First-principles data

compound & symmetry & case & theory & remark & result \\
\hline
SrPdBi$_{3}$ & No. 31 & - & r2SCAN+rVV10 & - & C$_{44}$ 15.2 GPa; C$_{55}$ 6.1 GPa; C$_{66}$ 7.0 GPa \\
Mg$_{2}$CuAl & No. 99 & - & r2SCAN & - & unscreened intraband plasma energy 7.88 eV; minimum unscreened plasma energy over polarizations 7.72 eV; lowest plasmon excitation energy 12.86 eV; LSPR quality factor −ε′/ε″ (λ = 633 nm) 1.3; solar energy absorption of an opaque layer 18 %; light transmittance τ$_{v}$ of a 10 nm layer 17 % \\
HgCd5Te2Se4 & C2 & - & r2SCAN+rVV10 & - & ρ 6.06 g/cc; E$_{hull}$ (compound itself excluded from the hull) 33 meV atom⁻¹; cohesive energy E$_{c}$ 2.50 eV per atom \\
Ba$_{6}$As$_{2}$NTe & No. 14 & - & r2SCAN+rVV10 & - & nearest-neighbour bond length d(Ba–N) 2.72 Å; nearest-neighbour bond length d(Ba–As) 3.27 Å; nearest-neighbour bond length d(Ba–Te) 3.34 Å \\
epsilon-Ag$_{3}$Sn & No. 59 & - & r2SCAN & - & color coordinate L* 85; a* -1; chroma (C*$_{ab}$) 3 \\
C15 TiCr$_{2}$ & - & uniaxial [111] strain of +0.5% & HSE06 & without LO-TO splitting & top zone-centre optical mode 407 cm-1 \\
cubic BaZrO$_{3}$(110) deposited on orthorhombic P$_{2}$O$_{5}$(100) & - & - & r2SCAN+rVV10 & - & work of separation 1.26 J m⁻²; minimum interfacial distance 1.50 Å; dipole potential step across the interface -1.50 eV \\
(001)-oriented SrS$_{3}$ surface & No. 113 & terminated by 2 S over S & r2SCAN & - & displacement of surface sulfur atoms away from the middle of the slab -0.11 Å \\
C$_{12}$H$_{16}$CoN$_{2}$O$_{6}$ & No. 15 & - & r2SCAN+rVV10 & - & net magnetic moment μ 0.00 μB per atom \\
Mo$_{3}$MnB$_{4}$ & No. 25 & - & r2SCAN & - & K$_{0}$ 290 GPa \\
Ta2NbRh & Fm-3m & - & r2SCAN & - & plasma energy ħω_p 3.88 eV; root-mean-square Fermi velocity 4.40 ×10⁵ m/s; ρλ 16.1 ×10⁻¹⁶ Ω m² \\
RhPt$_{2}$AlGa & No. 65 & (100)-plane biaxial strain: +2.4% & MACE-MPA-0 (machine-learned potential) & - & average volume per atom 15.3 Å³/atom \\
Y$_{2}$Pt$_{4}$Al$_{3}$Ge & No. 115 & - & r2SCAN & - & worst-axis ρ$_{0λ}$ 70.4 ×10⁻¹⁶ Ω m² \\
tetragonal Nb$_{5}$Se$_{4}$(110) deposited on hexagonal LiPd(10$\bar{1}$1) & - & - & r2SCAN+rVV10 & - & work of separation 1.43 J m⁻²; minimum interfacial distance 2.43 Å; contact potential across the interface 0.15 eV \\
InPu$_{2}$Br$_{6}$ & No. 162 & - & r2SCAN+U & - & mean In Bader volume 33.8 Å3; mean Pu Bader volume 23.3 Å3; mean Br Bader volume 43.3 Å3 \\
L12 TaCo3 & Pm-3m & +0.8% biaxial strain in the (111) plane & r2SCAN & - & minimum optical phonon frequency ω$_{min}$ at the Γ point (imaginary modes negative) 171.9 cm-1 \\